{"compound": "Hf3Mn2Rh", "space_group": "#123", "method": "DFT-r2SCAN", "nearest-neighbour Hf–Mn distance [angstrom]": 2.70, "nearest-neighbour Hf–Rh distance [angstrom]": 2.81}
{"compound": "Sn3(P2O7)2", "space_group": "#14", "method": "DFT-r2SCAN", "nearest-neighbour P–O distance [angstrom]": 1.50, "nearest-neighbour Sn–O distance [angstrom]": 2.01}
{"compound": "BaAg3In3", "space_group": "#59", "method": "DFT-r2SCAN", "nearest-neighbour Ag–In distance [angstrom]": 2.82, "nearest-neighbour Ba–Ag distance [angstrom]": 3.45}
{"compound": "Hf6C4As", "space_group": "#63", "method": "DFT-r2SCAN", "nearest-neighbour Hf–C distance [angstrom]": 2.21, "nearest-neighbour Hf–As distance [angstrom]": 2.65}
{"compound": "Sr2Zn3", "space_group": "#63", "method": "DFT-r2SCAN", "Zn–Zn nearest-neighbor distance [angstrom]": 2.58, "nearest-neighbour Sr–Zn distance [angstrom]": 3.27}
{"compound": "CuB4O7", "space_group": "Cmcm", "method": "DFT-r2SCAN", "nearest-neighbour B–O distance [angstrom]": 1.42, "nearest-neighbour Cu–O distance [angstrom]": 1.96}
{"compound": "LiMnNp2O8", "space_group": "#65", "method": "r2SCAN+U", "nearest-neighbour Mn–O distance [angstrom]": 1.87, "nearest-neighbour Np–O distance [angstrom]": 1.91, "nearest-neighbour Li–O distance [angstrom]": 1.98}
{"compound": "SnIr2Se5", "space_group": "#10", "method": "r2SCAN+rVV10", "nearest-neighbour Ir–Se distance [angstrom]": 2.44, "nearest-neighbour Sn–Se distance [angstrom]": 2.53}